- RhMnTiGe [F-43m, cubic], +1.6% equibiaxial strain in (001): DFT-LDA lowest Γ-point phonon frequency excluding acoustic modes (imaginary reported as negative) 208.2 cm⁻¹
- Zn2Si2PAs3 [C2, monoclinic]: DFT (r2SCAN) lowest Γ-point phonon frequency excluding acoustic modes (imaginary reported as negative) 86.52 cm⁻¹, average ε∞ 10.58, orientationally averaged refractive index in the long-wavelength limit 3.253